Computed values

DFT-PBEsol run on RuCuNb2 (P4/mmm) finished: unit cell volume (4 atoms) = 60.54 Å³
SevenNet-0+D3(BJ) (machine-learned potential) run on CsCdCO3H (P-6m2) (remark: doubtful: it relaxed to a cell whose proportions differ from the given one's by over 8%) finished: cell volume (7 atoms) = 115.1 Å³
r²SCAN+U run on LiCdMoF6 (P-31c) finished: volume of the unit cell (Z = 2) = 230.8 Å³
DFT-HSE06 run on orthorhombic LaFeO3 (Pnma) finished: conventional cell volume = 242.4 Å³, number of atoms in the cell = 20
DFT-PBEsol run on MgCoC4N4Se4 (I-4) finished: cell volume (Z = 2) = 589.2 Å³
DFT-r2SCAN run on K5O2Cl (I4/mcm) finished: volume of the unit cell = 760.0 Å³, number of atoms in the cell = 32
DFT (LDA) run on MgTaN2 (I4_1/amd) finished: unit cell volume = 158.1 Å³, number of formula units Z = 4
N12 run on TiZrNb2Si2 (I4mm) finished: volume of the unit cell (12 atoms) = 202.7 Å³
r²SCAN+U run on K2NpHfO6 (Fm-3m) finished: unit cell volume = 574.0 Å³, number of atoms in the cell = 40
DFT-r2SCAN run on TaRu2In (P4/mmm) finished: unit cell volume (4 atoms) = 64.34 Å³, volume per atom = 16.08 Å³
r²SCAN+rVV10 run on Hg(SCN)Cl (Pnma) finished: volume of the conventional unit cell = 421.0 Å³, number of formula units Z = 4, volume per atom = 21.05 Å³
DFT-PBEsol run on Ca4Se3Te (Cm) finished: unit cell volume = 580.5 Å³, number of formula units Z = 2
GFN1-xTB (tight binding) run on Sn5Ge7Si4 (P3m1) finished: volume of the unit cell = 417.7 Å³, number of formula units Z = 1
DFT-r2SCAN run on Sc2(CN2)3 (R-3c) finished: volume of the unit cell (hexagonal axes) = 890.3 Å³, number of atoms in the cell = 66
DFT-PBEsol run on Cd2SnSiAs4 (I-42m) finished: volume of the unit cell (16 atoms) = 412.0 Å³
DFT-r2SCAN run on PtCu8 (I4/mmm) finished: conventional cell volume (Z = 2) = 214.0 Å³, volume per atom = 11.89 Å³
DFT-PBE run on LaTh2SbO4 (P4/mmm) finished: unit cell volume = 152.7 Å³, number of atoms in the cell = 8
DFT-HSE06 run on HfNb (Fd-3m) finished: cell volume (16 atoms) = 321.0 Å³
DFT-PBEsol run on Ge5STe4 (C2/m) finished: conventional cell volume = 483.5 Å³, number of atoms in the cell = 20
EAM (force field) run on Mg2PdAu8 (C2/m) finished: unit cell volume = 379.8 Å³, number of formula units Z = 2
r²SCAN+rVV10 run on VSeS (P6_3mc) finished: volume of the conventional unit cell (6 atoms) = 114.7 Å³
DFT-r2SCAN run on BaIrGeO6 (P312) (remark: not the ground state) finished: unit cell volume (Z = 1) = 131.3 Å³
DFT-r2SCAN run on MgCd3Zn2Te5Se (Cm) finished: unit cell volume = 758.9 Å³, number of atoms in the cell = 24, volume per atom = 31.62 Å³
DFT-r2SCAN run on CrB-type ScSi (Cmcm) finished: unit cell volume = 144.6 Å³, number of atoms in the cell = 8